Task: estimate the r2SCAN result for the (100) surface of Mg2RhPt (Fm-3m) (ending in half a plane of RhPt over 2 Mg).
Answer: outward shift δz of outer Rh atoms with respect to mid-slab -0.23 Å and outward shift δz of outer Pt atoms with respect to mid-slab -0.24 Å

Q: What does r2SCAN give for the EuAuAs (10-12) surface (P63/mmc, hexagonal) (outermost layer AuAs, subsurface 2 Eu)?
A: The outward shift δz of outer As atoms with respect to mid-slab is -0.11 Å and the outward shift δz of outer Au atoms with respect to mid-slab is -0.32 Å.

Q: What does r²SCAN+rVV10 give for the (0001) surface of Bi2SeS2 (R-3m) (ending in S over Bi)?
A: The outward shift δz of outer S atoms with respect to mid-slab is -0.01 Å.

Q: What does r²SCAN+rVV10 give for the Sc2GeTe4 (40-1) surface (C2/m, monoclinic) (outermost layer a half layer of Ge, subsurface Te)?
A: The outward shift δz of outer Ge atoms with respect to mid-slab is -0.33 Å.

Task: estimate the r2SCAN result for the barium monosilicide (001) surface (Cmcm, orthorhombic) (outermost layer a half layer of BaSi, subsurface BaSi).
Answer: outward shift δz of outer Ba atoms with respect to mid-slab 0.06 Å and outward shift δz of outer Si atoms with respect to mid-slab -0.28 Å

Task: estimate the r2SCAN result for the (331) surface of In8IrO8 (Fm-3m) (ending in O over half a plane of In, O, 2 O, half a plane of In and Ir).
Answer: outward shift δz of outer O atoms with respect to mid-slab 0.06 Å

Q: What does r2SCAN give for the (110) surface of Cs3NaPb4 (Cmcm) (ending in 2 Cs over Pb)?
A: The outward shift δz of outer Cs atoms with respect to mid-slab is -0.07 Å.

Task: estimate the r2SCAN result for the (101) surface of mitscherlichite (K2CuCl4·2H2O) (outermost layer H, subsurface Cl).
Answer: outward shift δz of outer H atoms with respect to mid-slab 0.17 Å

Task: estimate the r2SCAN result for the strontium gallate (010) surface (P21/c, monoclinic) (outermost layer O, subsurface 2 O).
Answer: outward shift δz of outer O atoms with respect to mid-slab -0.06 Å

Q: What does r2SCAN give for the In3VO6 (21-34) surface (R-3, rhombohedral) (outermost layer InO, subsurface InO and O)?
A: The outward shift δz of outer In atoms with respect to mid-slab is -0.06 Å and the outward shift δz of outer O atoms with respect to mid-slab is -0.10 Å.

Task: estimate the r2SCAN result for the α-cristobalite silicon dioxide (001) surface (P41212, tetragonal) (outermost layer O, subsurface Si).
Answer: outward shift δz of outer O atoms with respect to mid-slab -0.61 Å

Q: What does r2SCAN give for the Sr2Pt3ZnGe4 (112) surface (P-4m2, tetragonal) (outermost layer PtGe, subsurface Sr2PtZnGe2)?
A: The outward shift δz of outer Ge atoms with respect to mid-slab is -0.22 Å and the outward shift δz of outer Pt atoms with respect to mid-slab is -0.30 Å.